Simulation summary

compound, space group, functional, result
InGaAl2P2Sb2, Pm, LDA, volume of the unit cell 199.8 Å³; number of formula units Z 1
ScCuS2, P3m1, PET-OMAD-S (machine-learned potential), volume of the unit cell 69.94 Å³; number of atoms in the cell 4
CsSc3Te5, P21/m, r2SCAN+rVV10, volume of the unit cell 591.5 Å³; number of formula units Z 2
Ba2TiTaO6, P4/mmm, GGA-PBE, volume of the unit cell 135.6 Å³; number of formula units Z 1
ordered Sn0.5Ge0.5, F-43m, GFN1-xTB (tight binding), volume of the unit cell (8 atoms) 226.2 Å³
CuFeOF3, C2, r2SCAN+U, volume of the unit cell 134.6 Å³; number of atoms in the cell 12; volume per atom 11.22 Å³
NiCu, P-6m2, GGA-PBEsol, volume of the unit cell (2 atoms) 21.59 Å³
PtRh2Zn, Cmmm, HSE03, volume of the unit cell (Z = 2) 111.9 Å³; volume per atom 13.99 Å³
Ir2NiCu2Al5, Cm, GGA-PBEsol, volume of the unit cell (20 atoms) 282.0 Å³
moissanite-6H (silicon carbide), -, GGA-PBEsol, volume of the unit cell (12 atoms) 124.0 Å³
Fe2CoNi8, C2/m, GGA-PBEsol, volume of the unit cell 231.1 Å³; number of formula units Z 2; volume per atom 10.51 Å³
NaGaTe2, Fdd2, r2SCAN+rVV10, volume of the unit cell (Z = 8) 1002 Å³
ScAlSiO5, P21/c, r²SCAN, volume of the unit cell (Z = 4) 406.7 Å³
Zn3SeTe2, P3m1, Stillinger-Weber (force field), volume of the unit cell 158.9 Å³; number of atoms in the cell 6; volume per atom 26.48 Å³
Ba4FeIr2O10, Cmc21, r2SCAN+U, volume of the unit cell 1014 Å³; number of formula units Z 4; volume per atom 14.91 Å³
rutile NiF2, P42/mnm, PET-OMat-S (machine-learned potential), volume of the unit cell (Z = 2) 69.05 Å³
Ta2SnO6, C2/c, GGA-PBEsol, volume of the unit cell (Z = 4) 464.7 Å³
LiLa2AgO2S2, P-4m2, r²SCAN, volume of the unit cell (8 atoms) 145.6 Å³; volume per atom 18.20 Å³
ordered Ge1.5Si1.5C, Cm, HSE03+SOC, volume of the unit cell 247.6 Å³; number of atoms in the cell 16; volume per atom 15.47 Å³
Sr4CoNi3Ga8, Cm, HSE, volume of the unit cell 645.0 Å³; number of atoms in the cell 32
galena (lead sulfide), Fm-3m, LDA, volume of the unit cell (Z = 4) 195.7 Å³
BeHg3Se2Te2, Pmm2, r²SCAN, volume of the unit cell 231.5 Å³; number of formula units Z 1
ordered Mo0.75W0.25, Pm-3n, BLYP, volume of the unit cell 134.4 Å³; number of atoms in the cell 8; volume per atom 16.80 Å³
BaCaHgSb2, Cmc21, GGA-PBEsol, volume of the unit cell (Z = 4) 635.1 Å³